DFT results

[LDA] orthorhombic CaSnTi2O6 (#38): unit cell volume (20 atoms) = 241.8 Å³, volume per atom = 12.09 Å³